First-principles data

compound, symmetry, method, result
FeGa3Ho8, "P63mc, No. 186", DFT-PBE, unit-cell volume 593.5 Å³; number of atoms in the cell 24
Ba2NbO12Sc4Zr, "Pm, No. 6", MACE-MPA-0 (machine-learned potential), unit-cell volume (20 atoms) 259.6 Å³